DFT-r2SCAN gives LaCoSi2 in R-3m a plasma frequency of 3.27 eV, a root-mean-square Fermi velocity of 4.32 ×10⁵ m/s, a product of resistivity and mean free path of 21.3 ×10⁻¹⁶ Ω m², a minimum plasma frequency of 2.04 eV, a ħω_p (max) of 3.74 eV and a best-axis ρλ of 17.0 ×10⁻¹⁶ Ω m².